Simulation summary

| Formula | Symmetry | System | Theory | Remark | Result |
|---|---|---|---|---|---|
| In3AlO6 | R-3 | substitutional nitrogen impurity at the oxygen site (NO), at (0.02, 0.2, 0.4), Wyckoff 18f | r2SCAN with HSE06 band edges | - | zero-phonon line for hole capture in charge state -1 2.10 eV; E_rel (h⁺ capture at q = -1) 0.80 eV; average phonon energy for hole capture in charge state -1 52 meV; HR factor S, lower limit (h⁺ capture, charge state -1) 15.4; ΔEb (classical, nonradiative hole capture, q = -1) 0.53 eV; PL peak position for radiative hole capture by the -1 charge state 1.30 eV |
| Sm(IO3)3 | P21/c | Mg substitutional on Sm | r2SCAN with HSE06 band edges | further charges may be stable | zero-phonon line (ZPL) for electron capture at q = 0 3.66 eV; lattice relaxation energy for electron capture by the 0 charge state 1.34 eV; average phonon energy ⟨ħω⟩ for electron trapping at a defect of charge 0 46 meV; lower bound on the HR factor for electron capture at charge 0 29.1; classical activation energy for non-radiative electron capture by a centre of charge 0 1.00 eV; Eem (radiative e⁻ capture, initial charge 0) 2.32 eV |
| Ti3GeO8 | C222 | interstitial germanium (Ge_i) | r2SCAN with HSE06 band edges | further charges may be stable | zero-phonon line for hole capture in charge state +3 3.44 eV; E_rel (h⁺ capture at q = +3) 0.92 eV; average phonon energy for hole capture in charge state +3 79 meV; HR factor S, lower limit (h⁺ capture, charge state +3) 11.6; ΔEb (classical, nonradiative hole capture, q = +3) 1.74 eV; PL peak position for radiative hole capture by the +3 charge state 2.52 eV |
| disilver dimolybdate (Ag2Mo2O7) | P-1 | hydrogen at an interstitial site (H_i) | r2SCAN with HSE06 band edges | further charges may be stable | zero-phonon line for hole capture in charge state 0 2.27 eV; E_rel (h⁺ capture at q = 0) 0.66 eV; average phonon energy for hole capture in charge state 0 76 meV; ΔEb (classical, nonradiative hole capture, q = 0) 0.98 eV; PL peak position for radiative hole capture by the 0 charge state 1.61 eV; emission linewidth at 300 K for hole capture by the 0 charge state 0.55 eV |